Calculated properties

LaSrAsSe (R3m, No. 160), lanthanum-site zirconium, in the growth that favours it most; r2SCAN+rVV10 with HSE06 band edges; defect formation energy at mid-gap 0.47 eV
BeZnTe2 (Pmn21, No. 31); r2SCAN+rVV10 and r2SCAN (remark: signs depend on the cell's orientation); d15 coefficient 1.6 pC/N; d24 coefficient 0.5 pC/N; d31 coefficient 0.5 pC/N; d32 coefficient 0.7 pC/N; d33 coefficient -1.8 pC/N
BiEu2S4 (Pnma, No. 62); r²SCAN; shortest Bi–S distance 2.65 Å; shortest Eu–S distance 2.83 Å
HfTeSe (P3m1); r2SCAN+rVV10; K_0 31 GPa
MnZr27Te26 (P-6m2); r²SCAN; ΔE_f -0.95 eV/atom
InPbAgS3 (Cm, No. 8); GGA-PBEsol; lowest zone-center optical phonon frequency (negative if imaginary) 31.09 cm⁻¹; mean high-frequency relative permittivity 7.818; long-wavelength refractive index n_∞ averaged over polarisation directions 2.796
CrF5 (C2/c, No. 15); r2SCAN+U+rVV10; average Bader volume of Cr 5.8 Å3; average Bader volume of F 13.3 Å3
C12H20ClN5 (P-1, No. 2); r2SCAN+SOC; magnitude of the valence-band spin splitting 0.00 meV; valence-band spin-splitting coefficient α 0.00 eV Å; spin-splitting energy ΔE (CB) 0.00 meV; spin-splitting coefficient α for conduction electrons 0.00 eV Å